| Compound | Space group | Functional | Distance to the next valence band [eV] |
|---|---|---|---|
| trigonal Sn2As2Se5 | P-3m1 | r²SCAN+rVV10 | 0.63 |
| monoclinic RbNaCeS3 | P2_1/m | r²SCAN+rVV10 | 0.00 |
| Fr2ZrS3 | Cmcm | r²SCAN+rVV10 | 0.03 |
| monoclinic KUVO6 | P2_1/c | r2SCAN | 0.00 |